Computed values

* Co6Nb5Ta2 (No. 166): r2SCAN number of electrons in occupied 5d states per Ta atom 4.0, centroid of the occupied Ta 5d PDOS (EF = 0) -2.36 eV, number of electrons in occupied 4d states per Nb atom 4.3, centroid of the occupied Nb 4d PDOS (EF = 0) -2.37 eV, number of electrons in occupied 3d states per Co atom 7.8, centroid of the occupied Co 3d PDOS (EF = 0) -2.30 eV
* NiRu3Zr2 (No. 166): r2SCAN volume 15.7 Å3/atom